Simulation summary

Crystal	Symmetry	Method	avg. NN distance at the Cd site (6 neighbors) [Å]
SnCd5SeTe5	Pm	r²SCAN	3.239
SrCd5Se6	C2/m	HSE06	2.870